| Formula | Space group | Theory | Result |
|---|---|---|---|
| orthorhombic CuAsS2 | Pna21 | r2SCAN meta-GGA | electron mass parallel to the a-axis 0.48 m_e; m_e* along c 0.82 m_e; electron effective mass along b 1.2 m_e |
| triclinic Mn6O7F5 | P1 | r2SCAN+U | energy above the hull (EAH) 54 meV atom⁻¹; density 4.68 g cm⁻³ |